DFT results

Crystal, Space group, Functional, Remark, Magnetic moment per formula unit [μB]
KBaAs, "F-43m, #216", r2SCAN+rVV10, -, 0.00
NbP2, Cmc21, DFT-r2SCAN, -, 0.00
EuAg4In8, "Fmmm, #69", PBE+U, -, 0.00
Mn10Sn3Si3, P-62m, DFT-r2SCAN, -, 31.21
SnMoO5, "C2/c, #15", r2SCAN+rVV10, -, 0.00
Cs2LaCl6, Fm-3m, r2SCAN+U, -, 1.00
O3-NaScO2, "R-3m, #166", r2SCAN+rVV10, -, 0.00
Re2O7 (dirhenium heptoxide), "P2_12_12_1, #19", DFT-r2SCAN, -, 0.00
Cs2Ir5O10, "P2_1/m, #11", DFT-r2SCAN, the magnetic order is undecided, 0.41
Ti2Ta2Ru5Ni, "P4mm, #99", DFT-PBEsol, another spin order may be lower, 0.55
Nb2MoVO8, Cmm2, DFT-PBEsol, not the ground state, 2.35
NiCu6Sn, "C2/m, #12", DFT-r2SCAN, -, 0.00
Ba2Zn6Ge3, P-62m, DFT-r2SCAN, -, 0.00
FeTe (iron monotelluride), "P6_3/mmc, #194", RPBE, not the ground state, 0.00
VCu3, "P6_3/mmc, #194", OFR2, -, 0.00
ZnGaAlSe4, "I-4, #82", r2SCAN+rVV10, -, 0.00
Mn2AlO4, "Pnma, #62", r2SCAN+U, -, 0.00
CsBe2Br3Cl2, C2, r2SCAN+rVV10, -, 0.00
Cs2CrI4Br, "P4/mmm, #123", r2SCAN+U, the magnetic order is undecided, 0.00
Ba2EuPtO6, "Fm-3m, #225", DFT-r2SCAN, -, 5.0
MoNbTi2O8, "C2/m, #12", LDA+U, another spin order may be lower, 2.48
RbK3Cl4, "Pm-3m, #221", r2SCAN+rVV10, -, 0.00
WOF3, "C2, #5", r2SCAN+U+rVV10, -, 1.0
CdZn2CrTe4, "I222, #23", r2SCAN+rVV10, -, 4.0
PbHgO3, "R-3c, #167", DFT-PBEsol, -, 0.00
LiTl3U3Se8, "R-3m, #166", r2SCAN+rVV10, -, 0.00
Gd3TaO7, "Pnma, #62", DFT-r2SCAN, -, 0.00
U2GeO2, "P-3m1, #164", DFT-r2SCAN, -, 0.00
LuCuS2, "P3m1, #156", HSEsol, -, 0.00
PtIn, P6/mmm, DFT-r2SCAN, -, 0.00
Zr5Sn3O, "P6_3/mcm, #193", DFT-r2SCAN, -, 0.00
PrCuO3, Imma, r2SCAN+U, 4f moments left out, 0.00